Calculated properties

| Formula | Space group | Method | Slack-model lattice thermal conductivity κL at 300 K [W m-1 K-1] |
|---|---|---|---|
| MgGa2Br8 | C2/m | Slack's formula on r²SCAN+rVV10's elastic constants | 0.3 |
| trigonal SrZn₂P₂ | #164 | Slack's formula on r²SCAN's elastic constants | 16.8 |
| tetragonal TlPbLaSe₆ | #108 | Slack's formula on r²SCAN's elastic constants | 0.9 |
| monoclinic RbSn | #15 | Slack's formula on r²SCAN's elastic constants | 0.3 |
| Li2GeS3 | Cmc21 | Slack's formula on r²SCAN's elastic constants | 1.5 |